Simulation summary

Within the study of a defect (r2SCAN, against HSE06's band edges), an interstitial hydrogen atom in orthorhombic InAl3Sb4 (Pmn2_1) is found to have a mid-gap defect formation energy in the most favourable chemical-potential limit of 1.73 eV. Zinc at the indium position in tetragonal magnesium thioindate (MgIn2S4) (I-42m) was studied in the study of a defect (r2SCAN, against HSE06's band edges, with one trapped carrier's self-interaction removed), where its mid-gap defect formation energy in the most favourable chemical-potential limit equals 0.94 eV. Within the study of a defect (r2SCAN, against HSE06's band edges), an interstitial copper atom in cubic dimagnesium silicide is found to have a mid-gap defect formation energy in the most favourable chemical-potential limit of 1.35 eV and a formation energy of the interstitial with the Fermi level at midgap, referenced to the pure element of 1.07 eV. Within the study of a defect (r2SCAN, against HSE06's band edges), titanium at the germanium position in monoclinic Cd2Ge2AsP3 (C2) is found to have a mid-gap defect formation energy in the most favourable chemical-potential limit of 1.38 eV and a mid-gap defect formation energy minimised over sites and allowed chemical potentials of 1.38 eV. Within the study of a defect (r2SCAN+rVV10, against HSE06's band edges), an interstitial oxygen atom in cubic In7GaP8 (F-43m) is found to have a mid-gap defect formation energy in the most favourable chemical-potential limit of 1.48 eV and a formation energy of the interstitial with the Fermi level at midgap, referenced to the pure element of -1.80 eV. Within the study of a defect (r2SCAN, against HSE06's band edges), an interstitial lithium atom in tetragonal Y3Si6N11 (P4bm) is found to have a mid-gap defect formation energy in the most favourable chemical-potential limit of -0.27 eV and a formation energy of the interstitial with the Fermi level at midgap, referenced to the pure element of -1.14 eV. Within the study of a defect (r2SCAN, against HSE06's band edges), an interstitial hydrogen atom in orthorhombic GaAl3Sb4 (Pmn2_1) is found to have a mid-gap defect formation energy in the most favourable chemical-potential limit of 1.69 eV. Within the study of a defect (r2SCAN, against HSE06's band edges, with one trapped carrier's self-interaction removed), As on Mo's site in Bi2Mo3O12 (P21/c) is found to have a mid-gap defect formation energy in the most favourable chemical-potential limit of 0.88 eV.